r2SCAN+rVV10 gives HfKPS5 in C2/m a m_h* (∥ b) of 2.0 m_e, a hole effective mass at 10 degrees from the crystallographic c direction of 4.6 m_e and a m_h at 10° to the (100) plane normal of 8.1 m_e. r2SCAN gives C2HgLa2 in C2/c a 2p-projected electron count per C site in the occupied bands of 3.0 and an occupied C 2p band center relative to the Fermi level of -4.15 eV. PBEsol gives a (100) slab of Ge2TiZr2 in P4/mbm (t_film = 10.4 Å) a density of states N(E) averaged over approximately E_F ± 0.2 eV of 1.144 states/eV per atom. r2SCAN predicts that AsCu2LaN in Cmcm has an average partial charge on lanthanum by Bader partitioning of 1.79 e, an average partial charge on copper by Bader partitioning of 0.30 e, an average partial charge on arsenic by Bader partitioning of -0.79 e and an average partial charge on nitrogen by Bader partitioning of -1.58 e. r2SCAN+rVV10 predicts that CaCl4CsK in I4mm has a convex hull distance ΔE_hull of 54 meV/atom, a cohesion energy of 3.83 eV/atom and a crystallographic density D_x of 2.54 g/cm³. r2SCAN+D3(BJ) gives the point defect Al_As^0 in Al4AsSb3 in P3m1 (72 atoms/cell) (remark: doubtful: the moment doesn't fit the electron count, so bands are partly filled on this k-mesh) a computed widest gap in the density of states around E_F of 0.287 eV and a computed HOMO-LUMO energy gap ΔE_HL of 0.000 eV. TASK predicts that MgZnS2 in P3m1 (+3% uniaxial strain along [1-100], other dimensions held) has a computed direct band gap of 3.963 eV. r2SCAN predicts that AuBe3Os2 in P4/mmm has a v_F (rms) of 6.35 10⁵ m/s, a plasma frequency along the a axis of 7.82 eV, a plasma frequency along the b axis of 7.82 eV and an unscreened plasma frequency along c of 3.51 eV. Boltzmann equation in r2SCAN+rVV10 predicts that CdPo (cadmium polonide) in F-43m (temperature: 300) has a ⟨Γ/ω⟩ (phonon BTE, r2SCAN, 300 K) of 3.13 % and a relative coherence contribution to the lattice thermal conductivity at 300 K (BTE, r2SCAN) of 2.45 %. r2SCAN and r2SCAN+rVV10 predicts that MgTe (magnesium telluride) in R3m has an ion-clamped dielectric constant of 4.96, an ionic dielectric constant ε_ion of 2.26, a refr. index of 2.23, a double refraction of 0.015, an electronic zero-frequency reflectivity R(0) of 0.145 and an electronic polarizability of 9.08 Å³ per formula unit. r2SCAN with HSE06 band edges predicts that interstitial Ge in Ge3N4 in P31c (in equilibrium with the phases into which the crystal would decompose) has a ΔE_f(q = +2) with the Fermi energy at the VBM of -1.62 eV, a ΔE_f(q = 0) with the Fermi energy at the VBM of 4.25 eV and a ΔE_f(q = -1) with the Fermi energy at the VBM of 7.90 eV. r2SCAN+U+rVV10 predicts that Fe2PuI8 in C2/m has a magnitude of the Fe spin magnetic moment with spin-orbit coupling of 3.56 μB and a magnitude of the Pu spin magnetic moment with spin-orbit coupling of 4.31 μB. HSE06 predicts that Ag2Bi2S3Cl2 in P-1 has a computed band gap E_g of 2.60 eV. r2SCAN gives AgMg2Ni2Zn5 in P4/mbm a ⟨V_Bader⟩(Mg) of 6.1 Å^3, a ⟨V_Bader⟩(Ni) of 17.1 Å^3, a ⟨V_Bader⟩(Ag) of 20.0 Å^3 and a ⟨V_Bader⟩(Zn) of 16.2 Å^3. PBEsol gives the point defect V_Hf^0 (15-fold site) in Hf5IrNi2 in Fmmm (32-atom cell, chemical potentials of the pure elements) a formation energy E_f of 2.91 eV. r2SCAN predicts that IrK4O4 in C2/m (300 K) has a 100 × F_cubic/F_harmonic at classical thermal displacements of 22, a 4ph percentage of the scattering rate of heat-carrying modes of 15 and a coherence contribution to lattice thermal conductivity in percent of 15. r2SCAN+rVV10 gives Dy3Rb3S8Zr in R-3m (remark: 4f levels left out) a convex hull distance ΔE_hull of 2 meV/atom and a crystallographic density D_x of 4.35 g/cm³. r2SCAN gives a (103) slab of CaLaSn in I4/mmm (a half layer of Ca termination above La) a specific surface energy of 0.98 J/m². HSE06 predicts that In4GaP5 in I-4 (-4.5% uniaxial strain along [100], other dimensions held) has a computed band gap E_g of 1.67 eV. Measurements on unstrained Ga0.2In0.8P (alloy, F-43m) find a band gap of 1.54 eV (single crystal, 300 K, direct, absorption). r2SCAN gives Au4CdPd4 in I4/mmm a mean atomic volume of 16.4 Å³ per atom. HSE06 gives Hf2MgN4Zr in Imma a computed band gap E_g of 0.00 eV. PET-MAD-S 1.6 (machine-learned potential) predicts that CaI4In2 in C2/m has a bulk modulus K of 8 GPa. r2SCAN predicts that BiLi2PuS4 in P2/m has a hole effective mass at 14 degrees from the crystallographic c direction of 18 m_e, a m_h* (∥ b) of 45 m_e and a m_h at 14° to the (100) plane normal of 50 m_e. r2SCAN gives Sr3Au2Zn4 in C2/m (remark: metallic, and in good metals electrons carry most of the heat) a B/G ratio of 2.95, a compressional wave velocity of 3.13 km s⁻¹, a transverse sound velocity of 1.51 km s⁻¹, an average sound velocity of 1.70 km s⁻¹, a Debye temperature (Θ_D) of 173 K and a κ_L,min of 0.40 W/m·K.